Calculated properties

Task: estimate the rev-vdW-DF2 result for Zn2SSe (Amm2).
Answer: volume of the conventional unit cell 160.1 Å³ and number of formula units Z 2

Task: estimate the PBEsol result for AuIn2 (Fm-3m).
Answer: volume of the unit cell (Z = 4) 278.9 Å³

Q: What does r2SCAN+rVV10 give for CaAu2Bi2 (P21/m)?
A: The unit cell volume (Z = 2) is 267.2 Å³.

Task: estimate the r²SCAN result for MgV4AlC2 (P-6m2).
Answer: cell volume V 100.1 Å³ and number of atoms in the cell 8

Q: What does MS0 give for NbWRu6Si4 (I4/mmm)?
A: The cell volume V (24 atoms) is 316.0 Å³.

Task: estimate the PBEsol result for RhAsSe (Pca21).
Answer: unit cell volume 207.6 Å³ and number of atoms in the cell 12

Q: What does HSE06 give for Eu2NiPdZn2Al4 (Amm2)?
A: The unit cell volume is 394.2 Å³ and the number of formula units Z is 2.

Q: What does PBEsol give for Fe3Co (P4/mmm)?
A: The unit-cell volume is 43.90 Å³ and the number of atoms in the cell is 4.

Task: estimate the optPBE-vdW result for Ni2SnPbO6 (R3).
Answer: conventional cell volume (hexagonal axes, 30 atoms) 359.4 Å³

Task: estimate the r²SCAN result for tolovkite (IrSbS) (P213).
Answer: unit cell volume 223.9 Å³ and number of atoms in the cell 12

Q: What does SevenNet-l3i5+D3(BJ) (machine-learned potential) give for RbK3Ga4H4 (Pm)?
A: The unit cell volume is 260.8 Å³ and the number of formula units Z is 1.

Task: estimate the HSE06 result for HfV4O6 (Pnma).
Answer: unit cell volume 479.2 Å³, number of formula units Z 4 and volume per atom 10.89 Å³

Task: estimate the PET-OMat-S (machine-learned potential) result for W2VC3 (Cm).
Answer: volume of the conventional unit cell (Z = 2) 121.6 Å³

Task: estimate the r²SCAN result for Mg3GaSn4 (Pmmm).
Answer: unit cell volume 185.7 Å³ and number of atoms in the cell 8

Task: estimate the rVV10 result for MoNbTe4 (P-6m2).
Answer: unit cell volume (6 atoms) 164.4 Å³

Q: What does PBEsol give for BiNbO4 (I41/amd)?
A: The volume of the conventional unit cell is 373.0 Å³, the number of formula units Z is 4 and the volume per atom is 15.54 Å³.

Task: estimate the HISS result for LiNbO3-type zinc metagermanate (R3c).
Answer: unit cell volume (hexagonal axes, Z = 6) 278.2 Å³

Q: What does r²SCAN give for Zn5STe4 (I-4)?
A: The volume of the conventional unit cell is 530.4 Å³, the number of formula units Z is 2 and the volume per atom is 26.52 Å³.

Task: estimate the PET-MAD-S 1.6 (machine-learned potential) result for ScRhGaAl4 (P4/mmm).
Answer: unit cell volume (7 atoms) 116.8 Å³ and volume per atom 16.69 Å³

Task: estimate the PBE result for t-tellurium.
Answer: volume of the unit cell 105.0 Å³ and number of atoms in the cell 3

Q: What does r2SCAN+rVV10 give for PtGeSbS4Cl3 (P-1)?
A: The unit-cell volume is 483.6 Å³ and the number of formula units Z is 2.

Q: What does PBE+D3(BJ) give for BiSbSe3 (C2/m)?
A: The volume of the unit cell is 532.2 Å³ and the number of atoms in the cell is 20.

Task: estimate the r2SCAN+rVV10 result for ordered Sc2Se0.5S2.5 (C2/m).
Answer: cell volume V 436.8 Å³ and number of atoms in the cell 20

Q: What does r2SCAN+U give for Na4Ni5O10 (C2/m)?
A: The unit cell volume (Z = 2) is 387.2 Å³.